{"compound": "Sr2PbO4", "space_group": "Pbam", "method": "r2SCAN", "n(Pb 6s) per atom summed over filled states": 1.0, "occupied Pb 6s band center relative to the valence band maximum [eV]": -6.21, "n(Pb 6p) per atom summed over filled states": 0.9, "occupied Pb 6p band center relative to the valence band maximum [eV]": -2.60, "n(O 2p) per atom summed over filled states": 5.1, "occupied O 2p band center relative to the valence band maximum [eV]": -1.18}
{"compound": "Ni5Cu", "space_group": "P4/mmm", "method": "r2SCAN", "450 nm reflectance [%]": 66, "550 nm reflectance [%]": 67, "633 nm reflectance [%]": 69, "650 nm reflectance [%]": 70}